DFT results

Within r²SCAN+rVV10 shifted to the HSE06 gap, Fr4TlBr5 (francium thallium bromide) (I4) is found to have an absorption threshold for vertical transitions at α = 1 μm⁻¹ of 4.77 eV, a calculated excess of the optical onset over the energy gap of 0.03 eV, an absorption threshold for vertical transitions at α = 10 μm⁻¹ of 4.77 eV, a linear absorption coefficient (direct transitions, 589 nm) of 0.00 per μm and a theoretical maximum power conversion efficiency of a 0.5 μm thick solar cell from direct absorption of 0.0 %. Sr2In2O5 (strontium indium oxide) (C2/m) was studied in r²SCAN shifted to the HSE06 gap, where its absorption threshold for vertical transitions at α = 1 μm⁻¹ equals 3.53 eV, its calculated excess of the optical onset over the energy gap equals 0.50 eV, its absorption threshold for vertical transitions at α = 10 μm⁻¹ equals 4.32 eV, its linear absorption coefficient (direct transitions, 589 nm) equals 0.00 per μm and its theoretical maximum power conversion efficiency of a 0.5 μm thick solar cell from direct absorption equals 1.0 %. C11H12Cl2N6O (P-1) was studied in r²SCAN+rVV10 shifted to the HSE06 gap, where its absorption threshold for vertical transitions at α = 1 μm⁻¹ equals 4.04 eV, its calculated excess of the optical onset over the energy gap equals 0.08 eV, its absorption threshold for vertical transitions at α = 10 μm⁻¹ equals 4.13 eV, its linear absorption coefficient (direct transitions, 589 nm) equals 0.00 per μm and its theoretical maximum power conversion efficiency of a 0.5 μm thick solar cell from direct absorption equals 0.0 %. Within r²SCAN shifted to the HSE06 gap, CsRhCdH6 (cesium rhodium cadmium hydride) (P312) is found to have an absorption threshold for vertical transitions at α = 1 μm⁻¹ of 4.15 eV, a calculated excess of the optical onset over the energy gap of 0.76 eV, an absorption threshold for vertical transitions at α = 10 μm⁻¹ of 4.43 eV, a linear absorption coefficient (direct transitions, 589 nm) of 0.00 per μm and a theoretical maximum power conversion efficiency of a 0.5 μm thick solar cell from direct absorption of 0.0 %. Within r²SCAN shifted to the HSE06 gap, magnesium germanium nitride (I-42d) is found to have an absorption threshold for vertical transitions at α = 1 μm⁻¹ of 4.03 eV, a calculated excess of the optical onset over the energy gap of 0.07 eV, an absorption threshold for vertical transitions at α = 10 μm⁻¹ of 4.82 eV, a linear absorption coefficient (direct transitions, 589 nm) of 0.00 per μm and a theoretical maximum power conversion efficiency of a 0.5 μm thick solar cell from direct absorption of 0.0 %. Within r²SCAN+U+rVV10 shifted to the HSE06 gap, NaTl3Fe2Cl8 (sodium thallium iron chloride) (C2) is found to have an absorption threshold for vertical transitions at α = 1 μm⁻¹ of 3.77 eV, a calculated excess of the optical onset over the energy gap of 0.01 eV, an absorption threshold for vertical transitions at α = 10 μm⁻¹ of 5.17 eV, a linear absorption coefficient (direct transitions, 589 nm) of 0.00 per μm and a theoretical maximum power conversion efficiency of a 0.5 μm thick solar cell from direct absorption of 0.3 %. sodium iodate (P6_3) was studied in r²SCAN shifted to the HSE06 gap, where its absorption threshold for vertical transitions at α = 1 μm⁻¹ equals 5.63 eV, its calculated excess of the optical onset over the energy gap equals 0.17 eV, its absorption threshold for vertical transitions at α = 10 μm⁻¹ equals 5.70 eV, its linear absorption coefficient (direct transitions, 589 nm) equals 0.00 per μm and its theoretical maximum power conversion efficiency of a 0.5 μm thick solar cell from direct absorption equals 0.0 %. Cs3Ac(AsO4)2 (P-3m1) was studied in r²SCAN shifted to the HSE06 gap, where its absorption threshold for vertical transitions at α = 1 μm⁻¹ equals 6.69 eV, its calculated excess of the optical onset over the energy gap equals 1.06 eV, its absorption threshold for vertical transitions at α = 10 μm⁻¹ equals 7.01 eV, its linear absorption coefficient (direct transitions, 589 nm) equals 0.00 per μm and its theoretical maximum power conversion efficiency of a 0.5 μm thick solar cell from direct absorption equals 0.0 %. NASICON-type TlTi2(PO4)3 was studied in r²SCAN shifted to the HSE06 gap, where its absorption threshold for vertical transitions at α = 1 μm⁻¹ equals 4.20 eV, its calculated excess of the optical onset over the energy gap equals 0.10 eV, its absorption threshold for vertical transitions at α = 10 μm⁻¹ equals 4.29 eV, its linear absorption coefficient (direct transitions, 589 nm) equals 0.00 per μm and its theoretical maximum power conversion efficiency of a 0.5 μm thick solar cell from direct absorption equals 0.0 %. C5H6OS (P2_12_12_1) was studied in r²SCAN+rVV10 shifted to the HSE06 gap, where its absorption threshold for vertical transitions at α = 1 μm⁻¹ equals 4.56 eV, its calculated excess of the optical onset over the energy gap equals 0.05 eV, its absorption threshold for vertical transitions at α = 10 μm⁻¹ equals 4.60 eV, its linear absorption coefficient (direct transitions, 589 nm) equals 0.00 per μm and its theoretical maximum power conversion efficiency of a 0.5 μm thick solar cell from direct absorption equals 0.0 %. Within r²SCAN+U+rVV10 shifted to the HSE06 gap, FeSn2O2Cl2 (C2/m) is found to have an absorption threshold for vertical transitions at α = 1 μm⁻¹ of 3.02 eV, a calculated excess of the optical onset over the energy gap of 0.20 eV, an absorption threshold for vertical transitions at α = 10 μm⁻¹ of 3.59 eV, a linear absorption coefficient (direct transitions, 589 nm) of 0.00 per μm and a theoretical maximum power conversion efficiency of a 0.5 μm thick solar cell from direct absorption of 4.0 %. Within r²SCAN+rVV10 shifted to the HSE06 gap, CmI2Cl (C2/m) is found to have an absorption threshold for vertical transitions at α = 1 μm⁻¹ of 4.19 eV, a calculated excess of the optical onset over the energy gap of 0.33 eV, an absorption threshold for vertical transitions at α = 10 μm⁻¹ of 4.43 eV, a linear absorption coefficient (direct transitions, 589 nm) of 0.00 per μm and a theoretical maximum power conversion efficiency of a 0.5 μm thick solar cell from direct absorption of 0.0 %. vanadyl difluoride (Cc) was studied in r²SCAN+U shifted to the HSE06 gap, where its absorption threshold for vertical transitions at α = 1 μm⁻¹ equals 3.32 eV, its calculated excess of the optical onset over the energy gap equals 0.06 eV, its absorption threshold for vertical transitions at α = 10 μm⁻¹ equals 3.56 eV, its linear absorption coefficient (direct transitions, 589 nm) equals 0.00 per μm and its theoretical maximum power conversion efficiency of a 0.5 μm thick solar cell from direct absorption equals 2.1 %. Within r²SCAN+rVV10 shifted to the HSE06 gap, Ga2HfBr6 (P-31m) is found to have an absorption threshold for vertical transitions at α = 1 μm⁻¹ of 3.00 eV, a calculated excess of the optical onset over the energy gap of 0.06 eV, an absorption threshold for vertical transitions at α = 10 μm⁻¹ of 3.15 eV, a linear absorption coefficient (direct transitions, 589 nm) of 0.00 per μm and a theoretical maximum power conversion efficiency of a 0.5 μm thick solar cell from direct absorption of 4.4 %. PbAsF5 (P1) was studied in r²SCAN shifted to the HSE06 gap with spin–orbit coupling, where its absorption threshold for vertical transitions at α = 1 μm⁻¹ equals 5.57 eV, its calculated excess of the optical onset over the energy gap equals 0.23 eV, its absorption threshold for vertical transitions at α = 10 μm⁻¹ equals 5.73 eV, its linear absorption coefficient (direct transitions, 589 nm) equals 0.00 per μm and its theoretical maximum power conversion efficiency of a 0.5 μm thick solar cell from direct absorption equals 0.0 %. Within r²SCAN+rVV10 shifted to the HSE06 gap, Ag(NH3)Br (P21/m) is found to have an absorption threshold for vertical transitions at α = 1 μm⁻¹ of 3.88 eV, a calculated excess of the optical onset over the energy gap of 0.31 eV, an absorption threshold for vertical transitions at α = 10 μm⁻¹ of 5.08 eV, a linear absorption coefficient (direct transitions, 589 nm) of 0.00 per μm and a theoretical maximum power conversion efficiency of a 0.5 μm thick solar cell from direct absorption of 0.2 %. Within r²SCAN shifted to the HSE06 gap, K2Pt(PO4)2 (P-3) is found to have an absorption threshold for vertical transitions at α = 1 μm⁻¹ of 4.16 eV, a calculated excess of the optical onset over the energy gap of 0.02 eV, an absorption threshold for vertical transitions at α = 10 μm⁻¹ of 4.55 eV, a linear absorption coefficient (direct transitions, 589 nm) of 0.00 per μm and a theoretical maximum power conversion efficiency of a 0.5 μm thick solar cell from direct absorption of 0.0 %. KTlTcCl6 (P-31c) was studied in r²SCAN+rVV10 shifted to the HSE06 gap, where its absorption threshold for vertical transitions at α = 1 μm⁻¹ equals 2.84 eV, its calculated excess of the optical onset over the energy gap equals 0.03 eV, its absorption threshold for vertical transitions at α = 10 μm⁻¹ equals 2.94 eV, its linear absorption coefficient (direct transitions, 589 nm) equals 0.00 per μm and its theoretical maximum power conversion efficiency of a 0.5 μm thick solar cell from direct absorption equals 6.4 %. Within r²SCAN+U shifted to the HSE06 gap, SrVSi2O6 (C2/c) is found to have an absorption threshold for vertical transitions at α = 1 μm⁻¹ of 4.67 eV, a calculated excess of the optical onset over the energy gap of 1.20 eV, an absorption threshold for vertical transitions at α = 10 μm⁻¹ of 5.28 eV, a linear absorption coefficient (direct transitions, 589 nm) of 0.00 per μm and a theoretical maximum power conversion efficiency of a 0.5 μm thick solar cell from direct absorption of 0.0 %. Within r²SCAN+rVV10 shifted to the HSE06 gap, CsMgScBr6 (P312) is found to have an absorption threshold for vertical transitions at α = 1 μm⁻¹ of 4.73 eV, a calculated excess of the optical onset over the energy gap of 0.01 eV, an absorption threshold for vertical transitions at α = 10 μm⁻¹ of 4.81 eV, a linear absorption coefficient (direct transitions, 589 nm) of 0.00 per μm and a theoretical maximum power conversion efficiency of a 0.5 μm thick solar cell from direct absorption of 0.0 %. CaScF5 (C2/c) was studied in r²SCAN shifted to the HSE06 gap, where its absorption threshold for vertical transitions at α = 1 μm⁻¹ equals 9.21 eV, its calculated excess of the optical onset over the energy gap equals 0.24 eV, its absorption threshold for vertical transitions at α = 10 μm⁻¹ equals 9.38 eV, its linear absorption coefficient (direct transitions, 589 nm) equals 0.00 per μm and its theoretical maximum power conversion efficiency of a 0.5 μm thick solar cell from direct absorption equals 0.0 %. Pb(SCN)Cl (Pnma) was studied in r²SCAN shifted to the HSE06 gap, where its absorption threshold for vertical transitions at α = 1 μm⁻¹ equals 4.21 eV, its calculated excess of the optical onset over the energy gap equals 0.19 eV, its absorption threshold for vertical transitions at α = 10 μm⁻¹ equals 4.45 eV, its linear absorption coefficient (direct transitions, 589 nm) equals 0.00 per μm and its theoretical maximum power conversion efficiency of a 0.5 μm thick solar cell from direct absorption equals 0.0 %. KSrBiCl6 (potassium strontium bismuth chloride) (P-31c) was studied in r²SCAN+rVV10 shifted to the HSE06 gap, where its absorption threshold for vertical transitions at α = 1 μm⁻¹ equals 5.30 eV, its calculated excess of the optical onset over the energy gap equals 0.02 eV, its absorption threshold for vertical transitions at α = 10 μm⁻¹ equals 5.34 eV, its linear absorption coefficient (direct transitions, 589 nm) equals 0.00 per μm and its theoretical maximum power conversion efficiency of a 0.5 μm thick solar cell from direct absorption equals 0.0 %. Within r²SCAN shifted to the HSE06 gap, lutetium niobate (C2/m) is found to have an absorption threshold for vertical transitions at α = 1 μm⁻¹ of 5.36 eV, a calculated excess of the optical onset over the energy gap of 0.46 eV, an absorption threshold for vertical transitions at α = 10 μm⁻¹ of 5.69 eV, a linear absorption coefficient (direct transitions, 589 nm) of 0.00 per μm and a theoretical maximum power conversion efficiency of a 0.5 μm thick solar cell from direct absorption of 0.0 %.